First-principles data

We ran HSE06 on B replacing C (B_C) in 10H-SiC in P3m1 (at (0, 0, 0.48), Wyckoff 1a) and found that its transition level above valence band (+1/0) is 0.10 eV, its transition level below conduction band (+1/0) is 2.80 eV, its transition level above valence band (0/-1) is 0.93 eV and its transition level below conduction band (0/-1) is 1.97 eV. When SiC (6H, P63mc) is measured, the defect level above the valence band is 0.723 eV (for B, acceptor, cubic site c1) and the defect level above the valence band is 0.73 eV (for B, deep boron acceptor, optical ionisation energy).

We ran r²SCAN+rVV10 with HSE06 band edges on Co replacing Zr (Co_Zr) in ZrMo2O8 in C2/m (remark: further charges may be stable) and found that its transition level above valence band (0/-1) is 1.60 eV and its transition level below conduction band (0/-1) is 2.69 eV.

We ran DD-RSH-CAM on Se vacancy in MgZn7Se8 in F-43m (site 16e at 0.63 0.63 0.63) (remark: further charges may be stable) and found that its transition level above valence band (+2/0) is 2.05 eV and its transition level below conduction band (+2/0) is 1.12 eV.

We ran HSE06 on H at an interstitial site (H_i) in monoclinic perovskite BiScO3 and found that its transition level above valence band (+1/-1) is 3.33 eV and its transition level below conduction band (+1/-1) is 0.56 eV.

When Li replacing Al adjacent to Mg replacing Al (Li_Al–Mg_Al) in 2H-AlN is calculated with HSE06, the transition level above valence band (+1/0) is 0.35 eV, the transition level below conduction band (+1/0) is 5.25 eV, the transition level above valence band (0/-1) is 0.92 eV, the transition level below conduction band (0/-1) is 4.68 eV, the transition level above valence band (-1/-2) is 1.59 eV and the transition level below conduction band (-1/-2) is 4.01 eV.

We ran r²SCAN with HSE06 band edges on Te vacancy in marcasite-type RuTe2 in Pnnm (remark: further charges may be stable) and found that its transition level above valence band (-1/-2) is 0.67 eV and its transition level below conduction band (-1/-2) is 0.40 eV.

We ran HSE06 on Bi replacing Hf (Bi_Hf) in a-HfSiO (atomic ratio Hf:Si:O = 16.7:16.7:66.7) (avg. over sites) (remark: this method failed its lab check; a learned potential made the glass) and found that its transition level above valence band (+1/0) is 1.59 eV, its transition level below conduction band (+1/0) is 4.35 eV, its transition level above valence band (0/-1) is 1.19 eV, its transition level below conduction band (0/-1) is 4.75 eV, its transition level above valence band (-1/-2) is 5.17 eV and its transition level below conduction band (-1/-2) is 0.77 eV.

When Fe on Hf's site in Cu2HfSe3 in C2/m is calculated with r²SCAN with HSE06 band edges (remark: further charges may be stable), the transition level above valence band (0/-1) is 0.06 eV and the transition level below conduction band (0/-1) is 1.21 eV.